DFT results

Compound	Space group	Method	Result
Mo	Im3̄m	LAK	unit cell volume 32.65 Å³; number of atoms in the cell 2
C₈H₈CuN₂O₆	P2₁/c	r2SCAN+rVV10	unit cell volume (50 atoms) 488.0 Å³
Pt₅Ag₃	Amm2	EAM (force field)	unit cell volume (16 atoms) 243.5 Å³; volume per atom 15.22 Å³
SrCaFeH₆	F4̄3m	DFT (PBE)	unit cell volume (Z = 4) 380.2 Å³; volume per atom 10.56 Å³
Ni₅Hg	Cmmm	DFT (PBEsol)	unit cell volume 142.0 Å³; number of formula units Z 2; volume per atom 11.83 Å³
Ba₂AuCuP₂	P6̄m2	vdW-DF-cx	unit cell volume (Z = 1) 143.5 Å³
ordered Cd₀.₅Zn₀.₅Te	P3m1	DFT (PBE)	unit cell volume 131.5 Å³; number of atoms in the cell 4
HfSe2	R-3m	rev-vdW-DF2	unit cell volume (hexagonal axes) 233.3 Å³; number of atoms in the cell 9